formula & space group & method & conventional cell volume (8 atoms) [Å³] \\
\hline
FeB-type HfSi & Pnma & MACE-MPA-0 (machine-learned potential) & 136.2 \\